compound & theory & remark & result \\
\hline
GeS2(001) deposited on tetragonal GeO2(110) & r2SCAN+rVV10 & - & work of interfacial separation 0.26 J/m^2; shortest interatomic distance across the interface 2.88 Å; interfacial dipole energy -0.20 eV \\
Ag(111) deposited on ZnGeP2(110) & r2SCAN+rVV10 & this method failed a lab check: work of separation & work of interfacial separation 1.41 J/m^2 \\
SrMg(100) deposited on MnIr(110) & r2SCAN+rVV10 & - & work of interfacial separation 2.84 J/m^2; shortest interatomic distance across the interface 2.59 Å; junction contact potential -1.48 eV \\
Dy2O3(110) deposited on cubic ZnS(110) & r2SCAN+rVV10 & - & work of interfacial separation 1.47 J/m^2; shortest interatomic distance across the interface 1.94 Å; interfacial dipole energy -2.42 eV \\
SrIn2O4(100) deposited on hexagonal MoS2(0001) & r2SCAN+rVV10 & - & work of interfacial separation 0.420 J/m^2; shortest interatomic distance across the interface 3.16 Å; interfacial dipole energy -0.422 eV \\
Bi2O2Se(101) deposited on Bi2Te3(0001) & r2SCAN+rVV10 & - & work of interfacial separation 0.32 J/m^2; shortest interatomic distance across the interface 3.31 Å \\
LaPb3(111) deposited on BAs(111)B & r2SCAN+rVV10 & this method failed a lab check: work of separation & work of interfacial separation 1.30 J/m^2 \\
Im-3m Mo(110) on P42/nmc ZrO2(100) & r2SCAN+rVV10 & this method failed a lab check: work of separation & work of interfacial separation 1.96 J/m^2 \\
bcc W(110) deposited on Mo(110), lattice match 2 & r2SCAN+rVV10 & - & work of interfacial separation 6.48 J/m^2; shortest interatomic distance across the interface 2.72 Å; junction contact potential 0.319 eV \\
TiSi2(001) [Fddd] deposited on InPS4(100) & r2SCAN+rVV10 & this method failed a lab check: work of separation & work of interfacial separation 1.24 J/m^2 \\
Rh(001) on top of MoN-ended MoN(11−20) & r2SCAN+rVV10 & - & work of separation (WoS) 4.34 J/m^2; work of adhesion (lesser of the work of separation and twice the metal surface energy) 4.34 J/m^2; angle of contact 65.8 degrees; equilibrium interface separation deq 1.91 Å \\
TaN(10-10) [P-62m] deposited on Ag3Sn(100) & r2SCAN+rVV10 & - & work of interfacial separation 2.70 J/m^2; shortest interatomic distance across the interface 2.38 Å; junction contact potential -0.90 eV \\
I41/a CaWO4(001) on P42/nmc ZrO2(001) & r2SCAN+rVV10 & - & work of interfacial separation 2.18 J/m^2; shortest interatomic distance across the interface 2.34 Å; interfacial dipole energy -0.312 eV \\
MgCl2(0001) deposited on InN(0001)A & r2SCAN+rVV10 & - & work of interfacial separation 0.07 J/m^2; shortest interatomic distance across the interface 2.08 Å \\
bilayer Nb3GeTe6 & r2SCAN+rVV10 & this method failed a lab check: work of separation & interlayer separation energy 0.360 J/m^2 \\
Ir(111) deposited on CaI2(0001) & r2SCAN+rVV10 & this method failed a lab check: work of separation & work of interfacial separation 0.378 J/m^2 \\